[PBEsol] In4NSbPAs (Cm): volume of the conventional unit cell (Z = 2) = 399.8 Å³
[PBEsol] Ti2GeO6 (P-31m): conventional cell volume = 87.79 Å³, number of atoms in the cell = 9